We ran r²SCAN+rVV10 on inverse perovskite Sr<sub>3</sub>PbO and found that its average QTAIM atomic volume of Sr is 20.5 Å3, its average QTAIM atomic volume of Pb is 57.5 Å3 and its average QTAIM atomic volume of O is 16.9 Å3.

We ran r2SCAN meta-GGA on CaMg<sub>6</sub>Ga (space group No. 38) and found that its average QTAIM atomic volume of Ca is 15.6 Å3, its average QTAIM atomic volume of Mg is 20.3 Å3 and its average QTAIM atomic volume of Ga is 46.2 Å3.

When C<sub>2</sub>H<sub>4</sub>N<sub>8</sub>O<sub>6</sub> (space group No. 2) is calculated with r²SCAN+rVV10, the average QTAIM atomic volume of C is 5.8 Å3, the average QTAIM atomic volume of H is 2.6 Å3, the average QTAIM atomic volume of O is 15.8 Å3 and the average QTAIM atomic volume of N is 10.8 Å3.

When Cs<sub>3</sub>MgCd<sub>2</sub>Cl<sub>9</sub> (space group No. 164) is calculated with r²SCAN+rVV10, the average QTAIM atomic volume of Cs is 35.6 Å3, the average QTAIM atomic volume of Mg is 5.6 Å3, the average QTAIM atomic volume of Cd is 15.4 Å3 and the average QTAIM atomic volume of Cl is 29.8 Å3.

We ran r2SCAN meta-GGA on La2NiZn3Ge4 (space group P-4m2) and found that its average QTAIM atomic volume of La is 22.3 Å3, its average QTAIM atomic volume of Ni is 15.5 Å3, its average QTAIM atomic volume of Zn is 15.1 Å3 and its average QTAIM atomic volume of Ge is 21.2 Å3.

We ran r2SCAN meta-GGA on TlMnZrS<sub>3</sub> (space group No. 63) and found that its average QTAIM atomic volume of Tl is 28.8 Å3, its average QTAIM atomic volume of Mn is 12.3 Å3, its average QTAIM atomic volume of Zr is 13.2 Å3 and its average QTAIM atomic volume of S is 26.8 Å3.

When Sc3TlB (space group Pm-3m) is calculated with r2SCAN meta-GGA, the average QTAIM atomic volume of Sc is 12.5 Å3, the average QTAIM atomic volume of Tl is 42.8 Å3 and the average QTAIM atomic volume of B is 21.9 Å3.

When Tl<sub>4</sub>La<sub>3</sub>PuS<sub>8</sub> (space group No. 166) is calculated with r²SCAN+rVV10, the average QTAIM atomic volume of Tl is 31.2 Å3, the average QTAIM atomic volume of La is 21.2 Å3, the average QTAIM atomic volume of Pu is 20.9 Å3 and the average QTAIM atomic volume of S is 30.6 Å3.

We ran r2SCAN meta-GGA on Na<sub>2</sub>GdF<sub>6</sub> (space group No. 150) and found that its average QTAIM atomic volume of Na is 8.2 Å3, its average QTAIM atomic volume of Gd is 13.1 Å3 and its average QTAIM atomic volume of F is 13.9 Å3.

When Sr<sub>2</sub>Ag<sub>2</sub>Al (space group No. 12) is calculated with r2SCAN meta-GGA, the average QTAIM atomic volume of Sr is 22.6 Å3, the average QTAIM atomic volume of Ag is 36.8 Å3 and the average QTAIM atomic volume of Al is 21.2 Å3.

When Li<sub>2</sub>Cu<sub>3</sub>SbO<sub>8</sub> (space group No. 148) is calculated with r2SCAN meta-GGA, the average QTAIM atomic volume of Li is 3.5 Å3, the average QTAIM atomic volume of Cu is 8.7 Å3, the average QTAIM atomic volume of Sb is 8.8 Å3 and the average QTAIM atomic volume of O is 13.8 Å3.

When K2Sc2Bi2S (space group I4/mmm) is calculated with r²SCAN+rVV10, the average QTAIM atomic volume of K is 24.4 Å3, the average QTAIM atomic volume of Sc is 12.4 Å3, the average QTAIM atomic volume of Bi is 58.1 Å3 and the average QTAIM atomic volume of S is 26.6 Å3.